Mo2Ge2C [P63/mmc], (0001) surface | the study of adsorption in HSE06 (starting from r2SCAN's structures) | H adsorption energy (HSE06): -0.45 eV | Cl adsorption energy (HSE06): -0.72 eV | HSE06 adsorption energy of H relative to that of Cl: 0.27 eV
Hf5ZrN6(10-1) surface [C2/m, no. 12] | the study of adsorption in HSE06 (starting from r2SCAN's structures) | H adsorption energy (HSE06): -0.71 eV
TiV4W [F-43m], (100) surface | the study of adsorption in HSE06 (starting from r2SCAN's structures) | H adsorption energy (HSE06): -1.33 eV